SrS2C2N2 (C2/c), native S interstitial by r2SCAN with HSE06 band edges → emission width at 300 K (hole capture at charge -1) 0.74 eV
Ca3P4 (Fdd2), conduction-band electrons by HSE06 with spin–orbit coupling → highest power factor over relaxation time (300 K) 15 ×10¹⁰ W/(m K² s), highest power factor over relaxation time (600 K) 31 ×10¹⁰ W/(m K² s), highest power factor over relaxation time (900 K) 45 ×10¹⁰ W/(m K² s)
ZnCdSe2 (R3m), 1 + 1 superlattice by DFT (LDA) → volume 24.2 Å³ per atom
ordered LaSe0.75S0.25At (Cm) by HSE06+D3(BJ) → calculated band gap 2.91 eV
LiMnF5 (Pmmn) by r2SCAN+U → field gradient Vzz (Li) 0.08 ×10²¹ V/m², field gradient's asymmetry (Li) 0.98, quadrupole coupling size (Li) 0.077 MHz, highest NQR line (Li) 0.044 MHz, field gradient Vzz (Mn) 10.9 ×10²¹ V/m², field gradient's asymmetry (Mn) 0.04
AlY2 (Cmcm) by DFT-r2SCAN → reflectance (450 nm) 56 %, reflectance (550 nm) 58 %, reflectance (633 nm) 55 %, reflectance (650 nm) 54 %
ordered Si0.125Ge0.875 (P-4m2), at 6 GPa by DFT-r2SCAN → change in volume -6.594 %
Pd6FeTa (P4/mmm) by DFT-r2SCAN → sizes of spin moments (with spin-orbit coupling, Fe) 3.58 μB
ZnIr2Hf (P4/mmm) by DFT-r2SCAN (remark: metallic, and in good metals electrons carry most of the heat) → electronic thermal conductivity by Wiedemann Franz at 300 K 70 W/(m K), bulk over shear modulus 2.61, longitudinal sound speed 4.50 km/s, transverse sound speed 2.27 km/s, mean sound speed 2.54 km/s, Debye temperature 305 K, minimum lattice thermal conductivity 0.82 W/(m K)
ZnBe2Te3 (Cc) by AMSET without the carriers' screening of phonons (r2SCAN's bands fitted to HSE06's, with spin-orbit coupling) → share of polar phonons in the pure crystal's scattering of electrons at 300 K 86 %, ratio of the best axis's peak power factor with electrons at 300 K by AMSET to the worst axis's at that doping 1.2, peak power factor with electrons at 300 K by AMSET along the best axis 18.4 μW/(cm K²), conductivity with 10¹⁹ electrons per cm³ at 300 K by AMSET 136 S/cm, mobility with 10¹⁹ electrons per cm³ at 300 K by AMSET 85 cm²/(V s)
Al2ZnY4Li (R-3m) by DFT-r2SCAN → mean Bader charge (Li) 0.83 e, mean Bader charge (Y) 1.32 e, mean Bader charge (Zn) -1.30 e, mean Bader charge (Al) -2.41 e
Cs2EuAt4 (I4/mmm) by r2SCAN+rVV10 → energy above hull 55 meV/atom, density 5.22 g/cm³, formation energy with spin-orbit coupling -1.430 eV/atom
columbite Nb2FeO6 by DFT-HSE06 → sizes of the largest moments within atomic spheres (Fe) 3.49 μB [experiment: ordered moment 3.87 μB (for Fe, 4.2 K)]
RbHoS2O8 (P-3) by DFT-r2SCAN → electron mass (in the ab plane) 0.63 m_e, electron mass (along c) 0.56 m_e
Co0.5Ir1.5Al9 (P21/c), random alloy by DFT-r2SCAN → volume 15.8 Å³ per atom
3R-MoS2 (R3m), holes by r2SCAN with spin–orbit coupling (remark: The undoped crystal's own electrons and holes change the coefficient by 10 μV/K or more up to 10¹⁸ per cm³ at 900 K, and the second set's often at heavier doping and lower temperature too. Those values hang on the gap, and on giving electrons and holes the same relaxation time. r2SCAN usually makes a gap too narrow. HSE06 gives these bands a gap of 1.41 eV) → highest power factor over relaxation time (300 K) 3.6 ×10¹⁰ W/(m K² s), highest power factor over relaxation time (600 K) 10 ×10¹⁰ W/(m K² s), highest power factor over relaxation time (900 K) 19 ×10¹⁰ W/(m K² s)
NiCu4Zn (C2/m) by DFT-r2SCAN → field gradient Vzz (Ni) 1.41 ×10²¹ V/m², field gradient's asymmetry (Ni) 0.63, quadrupole coupling size (Ni) 5.52 MHz, highest NQR line (Ni) 2.94 MHz, field gradient Vzz (Zn) -1.99 ×10²¹ V/m², field gradient's asymmetry (Zn) 0.01
Rh4Pt4In (I4/mmm) by DFT-r2SCAN → plasma frequency 5.08 eV, rms Fermi velocity 3.42 ×10⁵ m/s, resistivity times mean free path 7.31 ×10⁻¹⁶ Ω m², lowest plasma frequency 4.99 eV, highest plasma frequency 5.25 eV, resistivity times mean free path along best axis 7.14 ×10⁻¹⁶ Ω m²
TaCuAg2S4 (Pmn21), at 300 K by DFT-r2SCAN → cubic forces at classical thermal displacements percent of harmonic 22, four phonon percent of heat carrying phonons scattering 28, tunnelling percent of conductivity 25
Gd3ONTe2 (Pnma) by DFT-r2SCAN → shear modulus 30.6 GPa, Young's modulus 79.1 GPa, Poisson ratio 0.29, density 7.47 g/cm³, hydrostatic bulk modulus 63.3 GPa, universal anisotropy index 0.37
Al3Cu2Hf2 (Cmcm) by DFT-r2SCAN → unscreened plasma energy of free electrons 3.28 eV, least unscreened plasma energy over polarisations 2.70 eV, lowest plasmon 16.19 eV, sunlight absorbed by an opaque piece 42 %, daylight through a 10 nm film 20 %, width of hyperbolic range 0.00 eV
Sn9TiO20 (C2/m), conduction-band electrons by HSE06 with spin–orbit coupling → Seebeck coefficient at 300 K (doping 1e+18 per cm³) -330 μV/K, Seebeck coefficient at 300 K (doping 1e+19 per cm³) -147 μV/K, Seebeck coefficient at 300 K (doping 1e+20 per cm³) -43 μV/K
Pd2Ni (Pnma), no spin by DFT-PBEsol → density of states within about 0.4 eV of the Fermi level 2.027 states/eV per atom, energy relative to the ferromagnetic start 78.90 meV per Ni atom
Li2ZrSn3S6 (C2/m) by r2SCAN with spin–orbit coupling → r2SCAN gap with the coupling 0.88 eV